tetragonal Cu₂CdO₄ (I4₁/amd) by r2SCAN+SOC (remark: The undoped crystal's own electrons and holes change the coefficient by 10 μV/K or more up to 10¹⁹ per cm³ at 600 K and up to 10²⁰ at 900 K, and the second set's often at heavier doping and lower temperature too. Those values, of which some even have their sign reversed, hang on the gap, and on giving electrons and holes the same relaxation time. r2SCAN usually makes a gap too narrow. HSE06 gives these bands a gap of 2.40 eV) → 600 K thermoelectric power (TEP) without doping -364 μV/K, 900 K thermoelectric power (TEP) without doping -280 μV/K
tetragonal CuGa₃As₂Se₂ (P-4m2), Se on the As site, growth conditions most conducive to defect formation by r2SCAN with HSE06 band edges → E_form at the VBM (q = +1) -0.07 eV, E_form at the VBM (q = 0) 0.90 eV
trigonal BiGaSe (P3m1) by r2SCAN+rVV10 → bulk modulus 32 GPa
orthorhombic Er₃Ru₄Si₁₂ (Cmce), 99Ru Mössbauer spectrum by r2SCAN meta-GGA → mean isomer shift δ with respect to metallic ruthenium -0.27 mm/s
triclinic K₃RhO₄ (P-1) by r2SCAN meta-GGA → minimum rhodium–oxygen bond distance d_min 1.83 Å, minimum potassium–oxygen bond distance d_min 2.57 Å
hexagonal ScAlCO (P6₃mc), uniaxial strain ∥ [1-100]: +1.6% by DD-RSH-CAM → calculated min. direct gap 3.664 eV
Cs2Pt3Se4 (Fmmm) by r2SCAN meta-GGA → crystallographic density Dx 7.19 g/cm3, energy relative to competing phases -18 meV atom⁻¹, atomization energy per atom 4.01 eV/atom
tetragonal TlSn₂Br₅ (I4/mcm) by r2SCAN+rVV10 → bulk/shear modulus ratio 1.70, longitudinal elastic wave velocity (vl) 2.43 km s⁻¹, shear wave velocity 1.40 km s⁻¹, average speed of sound 1.55 km s⁻¹, T_Debye 148 K, minimal lattice thermal conductivity (k_min) 0.30 W/m-K